Simulation summary

According to r2SCAN meta-GGA, CaZnZr2N4 [Cmcm] has an isochoric heat capacity (50 K) of 24.8 J/(mol K), an isochoric heat capacity (100 K) of 68.0 J/(mol K), an isochoric heat capacity (200 K) of 128.0 J/(mol K), an isochoric heat capacity (298 K) of 157.6 J/(mol K), an isochoric heat capacity (600 K) of 186.4 J/(mol K) and an isochoric heat capacity (1000 K) of 194.4 J/(mol K).
At the PBEsol+DMFT level, a LaCoAl(010) slab [#12] (4.4 Å film) shows an electronic heat capacity coefficient γ of 6.291 mJ/(mol K²).
At the PBEsol+DMFT level, a LaRhSi(001) slab [#198] (12.7 Å film) shows an electronic heat capacity coefficient γ of 4.878 mJ/(mol K²).
At the r2SCAN meta-GGA level, Co4AlS8 [#216] shows an energy above hull of 59 meV/atom, a cohesive energy of 4.13 eV/atom, a states at Fermi level of 0.71 per eV per atom, an unenhanced Sommerfeld coefficient of 21.7 mJ/(mol K²) and a density of 3.98 g/cm³.
At the r2SCAN meta-GGA level, Nb6FeCo [#200] shows an energy above hull of 64 meV/atom, a cohesive energy of 5.99 eV/atom, a states at Fermi level of 0.92 per eV per atom, an unenhanced Sommerfeld coefficient of 17.36 mJ/(mol K²) and a density of 8.48 g/cm³.
At the r2SCAN meta-GGA level, Hf3Pt12Cu [P4/mmm] shows an energy above hull of 0.0 meV/atom, a cohesive energy of 6.60 eV/atom, a states at Fermi level of 0.55 per eV per atom, an unenhanced Sommerfeld coefficient of 20.6 mJ/(mol K²), a density of 19.46 g/cm³ and a formation energy with spin-orbit coupling of -0.877 eV/atom.
According to r2SCAN meta-GGA, Gd2Pd2In [#127] has an energy above hull of 0.0 meV/atom, a cohesive energy of 4.60 eV/atom, a states at Fermi level of 0.51 per eV per atom, an unenhanced Sommerfeld coefficient of 5.95 mJ/(mol K²) and a density of 9.50 g/cm³.
According to PBEsol+DMFT, Sc2Fe2CoAl [C2/m] (+2% biaxial strain in the (100) plane, other dimensions held) has an electronic heat capacity coefficient γ of 88.32 mJ/(mol K²).
According to r2SCAN meta-GGA, Cu5ZnGaAl2 [#36] has an energy above hull of 111 meV/atom, a cohesive energy of 3.52 eV/atom, a states at Fermi level of 0.28 per eV per atom, an unenhanced Sommerfeld coefficient of 5.94 mJ/(mol K²) and a density of 6.94 g/cm³.
At the r2SCAN meta-GGA level, Ni9ZnSb2 [#123] shows an energy above hull of 13 meV/atom, a cohesive energy of 4.15 eV/atom, a states at Fermi level of 0.50 per eV per atom, an unenhanced Sommerfeld coefficient of 14.0 mJ/(mol K²), a density of 9.62 g/cm³ and a formation energy with spin-orbit coupling of -0.112 eV/atom.
At the r²SCAN+U level, Sr3Fe2O5 [Immm] shows a vibrational entropy (50 K) of 14 J/(mol K), a vibrational entropy (100 K) of 64 J/(mol K), a vibrational entropy (200 K) of 167 J/(mol K), a vibrational entropy (298 K) of 247 J/(mol K), a vibrational entropy (600 K) of 408 J/(mol K) and a vibrational entropy (1000 K) of 532 J/(mol K).
According to r²SCAN+DMFT at 600 K with a fixed double counting, ScCo4Al8 [#139] (double counting: fixed, bands: r2scan, kelvin: 600) has a magnetic ions' share of the states at the poorer edge of the gap by DMFT, taken as 0 if there is no gap or a wide band sets it of 0.00 % and an electronic heat capacity coefficient by DMFT of 22 mJ/(mol K²).
At the r2SCAN meta-GGA level, Hf3Zr2In [#65] shows an energy above hull of 59 meV/atom, a cohesive energy of 5.59 eV/atom, a states at Fermi level of 1.05 per eV per atom, an unenhanced Sommerfeld coefficient of 14.94 mJ/(mol K²), a density of 10.34 g/cm³ and a formation energy with spin-orbit coupling of -0.117 eV/atom.
At the r2SCAN meta-GGA level, Ta2ZnC [#194] shows an energy above hull of 79 meV/atom, a cohesive energy of 6.70 eV/atom, a states at Fermi level of 0.23 per eV per atom, an unenhanced Sommerfeld coefficient of 2.20 mJ/(mol K²), a density of 12.82 g/cm³ and a formation energy with spin-orbit coupling of -0.455 eV/atom.
According to r2SCAN meta-GGA, Mg3Ir [P63/mmc] has an energy above hull of 16 meV/atom, a cohesive energy of 3.40 eV/atom, a states at Fermi level of 0.35 per eV per atom, an unenhanced Sommerfeld coefficient of 3.28 mJ/(mol K²), a density of 5.98 g/cm³ and a formation energy with spin-orbit coupling of -0.319 eV/atom.
According to r²SCAN+DMFT at 600 K with a fixed double counting, Ti4N [#65] has a magnetic ions' share of the states at the poorer edge of the gap by DMFT, taken as 0 if there is no gap or a wide band sets it of 0.00 % and an electronic heat capacity coefficient by DMFT of 6.5 mJ/(mol K²).
According to PBEsol+DMFT, HfLiNi [#107] has an electronic heat capacity coefficient γ of 3.324 mJ/(mol K²).
At the PBEsol+DMFT level, ZrTi2C [#65] shows an electronic heat capacity coefficient γ of 9.772 mJ/(mol K²).
According to r²SCAN+rVV10, Cs2BeSe2 [#65] has an isochoric heat capacity (50 K) of 74.5 J/(mol K), an isochoric heat capacity (100 K) of 94.5 J/(mol K), an isochoric heat capacity (200 K) of 109.0 J/(mol K), an isochoric heat capacity (298 K) of 114.5 J/(mol K), an isochoric heat capacity (600 K) of 121.0 J/(mol K) and an isochoric heat capacity (1000 K) of 123.0 J/(mol K).
At the r2SCAN meta-GGA level, Co7B3 [#186] shows an energy above hull of 38 meV/atom, a cohesive energy of 5.30 eV/atom, a states at Fermi level of 0.50 per eV per atom, an unenhanced Sommerfeld coefficient of 11.8 mJ/(mol K²) and a density of 8.22 g/cm³.
According to PBEsol+DMFT, Y2CoNi3Si3Ge [#115] has an electronic heat capacity coefficient γ of 20.24 mJ/(mol K²).
According to a learned potential, harmonic, at constant volume, without any electrons' part, on a structure that the potential relaxed and DFT didn't, zinc diselenide (ZnSe2) [#113] has a harmonic heat capacity at 298 K by a learned potential of 70.8 J/(mol K).
According to PBEsol+DMFT, Ti2SiN [#166] has an electronic heat capacity coefficient γ of 6.676 mJ/(mol K²).
At the r2SCAN meta-GGA level, amorphous TaAl (remark: a learned potential made the glass; some cells are partly ordered) shows a vibrational entropy at 300 K of 3.73 k_B per atom and a zero-point energy of 38.4 meV/atom.
According to PBEsol+DMFT, ordered Zr0.75Ti0.25Si [#6] has an electronic heat capacity coefficient γ of 1.238 mJ/(mol K²).
According to PBEsol+DMFT, La2Rh2SiGeN2 [#74] (at 7.5 GPa) has an electronic heat capacity coefficient γ of 6.240 mJ/(mol K²).
At the r2SCAN meta-GGA level, MgTiIr2 [#225] shows a vibrational entropy (50 K) of 8.0 J/(mol K), a vibrational entropy (100 K) of 32.0 J/(mol K), a vibrational entropy (200 K) of 78.4 J/(mol K), a vibrational entropy (298 K) of 112.4 J/(mol K), a vibrational entropy (600 K) of 178.4 J/(mol K) and a vibrational entropy (1000 K) of 228.4 J/(mol K).
At the PBEsol+DMFT level, VNi4Al [C2/m] shows an electronic heat capacity coefficient γ of 13.788 mJ/(mol K²).
According to r2SCAN meta-GGA, CrRhPd6 [P4/mmm] has an energy above hull of 53 meV/atom, a cohesive energy of 4.22 eV/atom, a states at Fermi level of 1.07 per eV per atom, an unenhanced Sommerfeld coefficient of 20.16 mJ/(mol K²) and a density of 11.16 g/cm³.
According to r2SCAN meta-GGA, Sc4RuGa12 [#229] has an energy above hull of 19 meV/atom, a cohesive energy of 3.85 eV/atom, a states at Fermi level of 0.41 per eV per atom, an unenhanced Sommerfeld coefficient of 16.5 mJ/(mol K²) and a density of 6.45 g/cm³.
At the PBEsol+DMFT level, Ti4ZnPt [Cmmm] shows an electronic heat capacity coefficient γ of 12.720 mJ/(mol K²).
At the r2SCAN meta-GGA level, YFeCoP2 [#119] shows an energy above hull of 64 meV/atom, a cohesive energy of 5.00 eV/atom, a states at Fermi level of 0.44 per eV per atom, an unenhanced Sommerfeld coefficient of 5.20 mJ/(mol K²) and a density of 6.34 g/cm³.